Cd3BeS4 [I-42m] was studied in r2SCAN, at 300 K with vibrations, where its volume at 300 K with vibrations by r2SCAN equals 22.24 Å³ per atom.
Sc$_3$Ru$_2$Rh [P-3m1, #164] was studied in PET-OMAD-S (machine-learned potential), where its volume equals 15.9 Å³ per atom.
Within DFT-HSE06, In3VO6 [Ia-3] is found to have a largest atomic moment of 1.59 μB and a magnetisation of 0.00 T.
sodium tripolyphosphate [C2/c, #15] was studied in DFT-HSE06, where its theoretical band gap equals 6.58 eV.
Within DFT-HSE06, PtV$_2$Ge$_4$ [R-3m, #166] is found to have a theoretical band gap of 0.00 eV.
Within MACE-MPA-0 (machine-learned potential), ZrTa3C3Si [R3m] is found to have a formation energy of -0.61 eV per atom.
Within DFT-r2SCAN, Nb$_5$Cu [P4/mmm, #123] is found to have a field gradient Vzz (Cu) of 0.19 ×10²¹ V/m², a field gradient's asymmetry (Cu) of 0.00, a quadrupole coupling size (Cu) of 1.01 MHz and a highest NQR line (Cu) of 0.507 MHz.
Within r2SCAN+U and HSE06, K$_2$NaMnO$_4$ [Fddd, #70] is found to have a highest polar longitudinal frequency of 863 cm-1.